alpha-Al₂O₃ (R3̄c), N dopant on an O site neighboring the Al vacancy by HSE06 hybrid DFT (remark: N_O–v_Al can rearrange into a lower defect; v_Al can rearrange into a lower defect) -> pairing energy for Fermi energy at mid-gap (> 0 is attractive) -0.92 eV, pairing energy for neutral defects (> 0 is attractive) 3.69 eV
monoclinic HfO2 (P21/c), Sr on Hf's site next to Zr on Hf's site by HSE06 hybrid DFT (remark: the host may rearrange around Sr_Hf(0)) -> pairing energy for neutral defects (> 0 is attractive) -0.45 eV